Simulation summary

| Crystal | Symmetry | System | Method | Remark | Result |
|---|---|---|---|---|---|
| tetragonal ZnGeAs$_2$(100)/tetragonal AlInAs$_2$(001) [zincblende (100)] junction, lattice match 3 | - | - | HSE06 | not checked against measurements | valence offset (film less substrate) 0.29 eV; conduction offset (film less substrate) -0.08 eV |
| double perovskite TaNdSr$_2$O$_6$ | - | tantalum on the neodymium site (Ta$_{Nd}$) | r2SCAN with HSE06 band edges | - | emission width at 300 K (hole capture at charge +1) 0.72 eV |
| rhombohedral bismuth titanium sulfide BiTiS$_2$ | R-3m, rhombohedral | - | r²SCAN | - | resistivity times mean free path along worst axis 17.8 ×10⁻¹⁶ Ω m² |
| orthorhombic Ni-Cu-Al compound NiCu$_3$Al$_2$ | Cmmm, orthorhombic | - | r²SCAN | - | mean Bader basin volume (Ni) 14.8 Å³; mean Bader basin volume (Cu) 14.4 Å³; mean Bader basin volume (Al) 7.3 Å³ |
| tetragonal Sr-Ag-Au-In compound Sr$_2$Ag$_3$AuIn$_4$ | P-4m2, tetragonal | - | r²SCAN | - | electrons per atom (filled shells, In 5p) 2.5; band centre from the Fermi level (filled shells, In 5p) -2.35 eV |
| HfZr3Ir4Sb4 | P-42m | - | r²SCAN | - | volume 21.6 Å³ per atom |
| alpha-V$_2$Zn$_2$O$_7$ | C2/c, monoclinic | hydrogen interstitial (H$_{i}$), Δμ at the growth limit of lowest defect ΔH$_f$ | r2SCAN with HSE06 band edges | - | formation energy with Fermi level at valence band top (charge +1) -2.08 eV; formation energy with Fermi level at valence band top (charge 0) 0.65 eV |
| triclinic Tl(NO3)2 | P1, triclinic | - | r2SCAN shifted to the HSE06 gap | - | onset of direct absorption at 1 per μm 4.03 eV; calculated onset above band gap 0.38 eV; onset of direct absorption at 10 per μm 4.58 eV; direct absorption at 589 nm 0.00 per μm; efficiency of an ideal solar cell 0.5 μm thick by direct absorption 0.0 % |
| monoclinic copper iridium iodide CuIrI$_6$ | C2/m, monoclinic | - | PBEsol+DMFT | - | largest lasting moment of a d shell in the paramagnet 0.007 μB; largest instantaneous moment of a d shell 0.171 μB; mass enhancement of the quasiparticles 1.000 |
| orthorhombic hafnium cadmium nitride Hf$_3$CdN | Cmcm, orthorhombic | - | the Boltzmann equation for a metal (r2SCAN, scaled by Ziman's formula, with PBEsol's spin-orbit correction) | - | phonon-limited resistivity at 77 K by Ziman's formula in r2SCAN, with any correction for spin-orbit coupling 7.92 μΩ cm |
| MgTi2O2(PO4)2 | P21/c | V on Mg's site | HSE06 | further charges may be stable | transition level above valence band (+3/+2) 0.42 eV; transition level below conduction band (+3/+2) 4.64 eV; transition level above valence band (+2/+1) 1.88 eV; transition level below conduction band (+2/+1) 3.19 eV; transition level above valence band (+1/0) 3.64 eV; transition level below conduction band (+1/0) 1.42 eV |
| NaBiWTeO8 | I-4 | - | r²SCAN | - | electron mass (in the ab plane) 1.9 m_e; electron mass (along c) 13 m_e |
| orthorhombic Mn-Au-Ga compound MnAuGa | Immm, orthorhombic | - | r²SCAN | - | calculated band gap with spin-orbit coupling 0.00 eV |
| Rb3TaS4 | Pnma | - | r2SCAN and r2SCAN+rVV10 | - | highest polar longitudinal frequency 450 cm-1 |
| CsLuZnS3 | Cmcm | - | r2SCAN+rVV10 | - | calculated band gap 3.02 eV |
| tetragonal calcium iron platinum silicide CaFePtSi$_2$ | I-4m2, tetragonal | - | PBEsol | - | formation energy -0.78 eV per atom |
| KCr3(SO4)2(OH)6 | R-3m | - | r2SCAN+U | - | isochoric specific heat at 298 K 0.771 J/(g K) |
| orthorhombic Y-Mg-Pd compound Y$_6$MgPd$_2$ | Immm, orthorhombic | - | r²SCAN | - | nearest neighbours (Y–Pd) 2.76 Å; nearest neighbours (Y–Mg) 3.14 Å |
| tetragonal Rh-Pd-Pt-Cu compound RhPdPtCu | P4mm, tetragonal | - | r²SCAN | - | electrons per atom (filled shells, Rh 4d) 8.1; band centre from the Fermi level (filled shells, Rh 4d) -2.76 eV; electrons per atom (filled shells, Pd 4d) 9.3; band centre from the Fermi level (filled shells, Pd 4d) -2.93 eV; electrons per atom (filled shells, Pt 5d) 9.0; band centre from the Fermi level (filled shells, Pt 5d) -3.48 eV |
| monoclinic calcium tin sulfide CaSnS$_2$ | P2$_1$/m, monoclinic | 300 K | r2SCAN+rVV10 | - | lattice thermal conductivity (a) 2.2 W/(m K); lattice thermal conductivity (b) 2.8 W/(m K); lattice thermal conductivity (c) 1.2 W/(m K) |
| monoclinic Pb$_3$Cr$_2$P$_4$O$_{16}$ | P2$_1$/c, monoclinic | - | r2SCAN+U | - | nearest neighbours (P–O) 1.52 Å; nearest neighbours (Cr–O) 1.96 Å; nearest neighbours (Pb–O) 2.41 Å |
| tetragonal cesium gold oxide CsAuO | I4/mmm, tetragonal | - | r2SCAN+rVV10 | - | highest phonon frequency 568 cm-1; highest longitudinal phonon frequency at gamma 568 cm-1; mean phonon frequency 190 cm-1; Debye temperature of the mean phonon frequency 365 K; widest phonon gap 173 cm-1; zero point energy 35.4 meV/atom |
| tetragonal cesium calcium thallium fluoride CsCaTlF$_4$ | I4mm, tetragonal | - | HSE06 | - | calculated band gap 5.78 eV |
| baddeleyite-type HfO$_2$(−111)–Ni(001) interface | - | - | r2SCAN+rVV10 | this method failed a lab check: a work of adhesion's change between two substrates | work of separation 1.67 J/m²; work of adhesion (at most twice the metal's surface energy) 1.67 J/m²; contact angle 115 degrees |
| trigonal calcium magnesium bismuth arsenide CaMg$_2$BiAs | P3m1, trigonal | - | r2SCAN+rVV10 | - | electron density of states mass 1.8 m_e; effective density of conduction states at 300 K 6.1e+19 per cm³; distance to the next conduction band 0.93 eV; hole mass 0.45 m_e; hole density of states mass 0.90 m_e; effective density of valence states at 300 K 2.2e+19 per cm³ |
| higher manganese silicide Mn$_4$Si$_7$ | - | - | r²SCAN | - | mean Bader basin volume (Mn) 10.9 Å³; mean Bader basin volume (Si) 12.1 Å³ |
| Tl2IF5 | P-1 | - | r2SCAN+rVV10 | - | electron mass (at 28° from [101]) 0.43 m_e; electron mass (at 3° from the normal to the ac plane) 1.1 m_e; electron mass (at 8° from [10−1]) 1.6 m_e |
| orthorhombic AlSnO$_4$B | Pnma, orthorhombic | - | r²SCAN | - | field gradient Vzz (Al) -2.77 ×10²¹ V/m²; field gradient's asymmetry (Al) 0.54; quadrupole coupling size (Al) 9.81 MHz; highest NQR line (Al) 2.80 MHz; field gradient Vzz (Sn) -21.1 ×10²¹ V/m²; field gradient's asymmetry (Sn) 0.09 |
| RbUBr5 | C2/c | - | r2SCAN+U | - | distance to the next valence band of its spin 0.01 eV |
| monoclinic yttrium tungsten nitride YWN$_3$ | P2$_1$/m, monoclinic | mobile holes (h⁺) | r2SCAN with spin–orbit coupling | - | Seebeck coefficient at 300 K (doping 1e+18 per cm³) 642 μV/K; Seebeck coefficient at 300 K (doping 1e+19 per cm³) 444 μV/K; Seebeck coefficient at 300 K (doping 1e+20 per cm³) 255 μV/K; Seebeck coefficient at 300 K (doping 1e+21 per cm³) 96 μV/K |
| LiTi4V3N8 | R-3m | - | r²SCAN | - | volume 9.1 Å³ per atom |
| NbTa on an Al$_2$O$_3$ substrate | - | - | r2SCAN with HSE06 band edges | a learned potential made the glass; doubtful | hole barrier 4.60 eV |